RPBE predicts that hexagonal NiFe₂Co (P6̄m2, hexagonal) has a unit cell volume (4 atoms) of 46.59 Å³. DFT (PBEsol) gives trigonal LaAlGe₂ (P3̄m1, trigonal) a volume of the conventional unit cell of 179.1 Å³ and a number of formula units Z of 2. PET-OMat-S (machine-learned potential) predicts that Sc2CN (R-3m) has a unit cell volume (hexagonal axes, 12 atoms) of 146.4 Å³. PET-MAD-S 1.6 (machine-learned potential) gives cubic Cd₄Se₃S (P4̄3m, cubic) a conventional cell volume of 223.4 Å³, a number of formula units Z of 1 and a volume per atom of 27.92 Å³.